DFT results

rhombohedral Te (R-3), point defect Sb_Te by DD-RSH-CAM → E(0/−) - E_VBM 0.00 eV, E_CBM - E(0/−) 0.70 eV
Zn2Si2AsP3 (C2), Zn vacancy by hybrid DFT (HSE06) (remark: further charges may be stable) → E(−/2−) - E_VBM 0.68 eV, E_CBM - E(−/2−) 1.22 eV
smithsonite (ZnCO3), point defect O_i by hybrid DFT (HSE06) (remark: further charges may be stable) → E(+/0) - E_VBM 0.35 eV, E_CBM - E(+/0) 5.47 eV, E(0/2−) - E_VBM 2.79 eV, E_CBM - E(0/2−) 3.04 eV
hexagonal La2O3 (P-3m1), vacancy of La next to a vacancy of O by hybrid DFT (HSE06) (remark: the host may rearrange around v_La–v_O(+2); a lower state of v_La–v_O(+2) may be missing; the host may rearrange around v_La–v_O(+1)) → E(2+/+) - E_VBM 0.99 eV, E_CBM - E(2+/+) 4.31 eV
a-Ti0.3333O0.6667, point defect C_Ti, avg. over sites by DFT (r2SCAN) (remark: the same calculation in HSE06 failed its lab check; a learned potential made the glass) → E(+/0) - E_VBM 0.46 eV, E(0/−) - E_VBM 2.82 eV, E(−/2−) - E_VBM 3.01 eV
tetragonal BeGeAs2 (I-42d), point defect Va_Be by r2SCAN with HSE06 band edges (remark: further charges may be stable) → E(−/2−) - E_VBM 0.59 eV, E_CBM - E(−/2−) 0.71 eV
CuAu-ordered InAlAs2, point defect Al_i by hybrid DFT (HSE06) (remark: further charges may be stable) → E(3+/2+) - E_VBM 0.75 eV, E_CBM - E(3+/2+) 0.78 eV, E(+/0) - E_VBM 1.53 eV, E_CBM - E(+/0) 0.00 eV
wurtzite AlN (P63mc), Ga on Al's site next to interstitial H by hybrid DFT (HSE06) → E(+/−) - E_VBM 3.21 eV, E_CBM - E(+/−) 2.39 eV
monoclinic ZrO2 (P2_1/c), point defect Ru_i by DD-RSH-CAM (remark: further charges may be stable) → E(4+/3+) - E_VBM 1.65 eV, E_CBM - E(4+/3+) 4.63 eV, E(3+/2+) - E_VBM 2.29 eV, E_CBM - E(3+/2+) 3.98 eV, E(2+/+) - E_VBM 3.49 eV, E_CBM - E(2+/+) 2.78 eV
HfO2 (Pca21), Y on Hf's site by DFT (r2SCAN) → E(0/−) - E_VBM 0.01 eV